Simulation summary

compound	theory	remark	result	measured
monolayer MoSSe (Se side down) on ZrC(100)	r²SCAN+rVV10 with HSE06 band edges	this method failed a lab check: a barrier's change between two contacts, against spectra	electron barrier 0.47 eV; hole barrier 1.477 eV	-
Zn on InAlP2(110)	r²SCAN with HSE06 band edges	this method failed a lab check: a barrier's change between two contacts on one III–V crystal; this method failed a lab check: a barrier's change between two nitrides or other such compounds on Si or Ge	electron barrier 1.13 eV; hole barrier 1.10 eV	-
4H-SiC with an a-Si0.9Zr0.1O2 overlayer	r²SCAN with hybrid band edges	a learned potential made the glass; this method failed a lab check: barrier for electrons	electron barrier 2.70 eV	-
SiGe(110) contacted by RhSb	r²SCAN with HSE06 band edges	this method failed its lab check	electron barrier 0.84 eV; hole barrier 0.19 eV	-
quartz-structured GeO2(0001) with a Ni(001) overlayer	r²SCAN+rVV10 with HSE06 band edges	-	electron barrier 1.70 eV	-
Si(100) contacted by NiSi, with interfacial P	r²SCAN with HSE06 band edges	this method failed its lab check	electron barrier 0.48 eV; hole barrier 0.64 eV	-
Si(100) contacted by α-FeSi2	r²SCAN with HSE06 band edges	this method failed its lab check	electron barrier 0.70 eV; hole barrier 0.42 eV	FeSi2 on Si: Schottky barrier for electrons = 0.98 eV ((111) face, laterally homogeneous, image-force corrected, I/V)
Zr2Ga on c-BN(001)	r²SCAN with HSE06 band edges	this method failed its lab check	electron barrier 3.26 eV; hole barrier 2.52 eV	-
P-62m TaN(10-10) on I4/m Ba2CaWO6(101)	r²SCAN+rVV10 with HSE06 band edges	this method failed a lab check: a barrier's change between two metals on one substrate	electron barrier 0.306 eV; hole barrier 3.94 eV	-
α-Ga2O3(0001) contacted by Ti	r²SCAN with HSE06 band edges	this method failed its lab check	electron barrier -0.55 eV; hole barrier 5.18 eV	-
La2SiO5(100) with a Pt(111) overlayer	r²SCAN+rVV10 with HSE06 band edges	-	electron barrier 3.55 eV	-
I41/amd Sn(101) on F-43m BP(110)	r²SCAN+rVV10 with HSE06 band edges	this method failed a lab check: a barrier's change between two metals on one substrate	electron barrier 1.43 eV; hole barrier 0.52 eV	-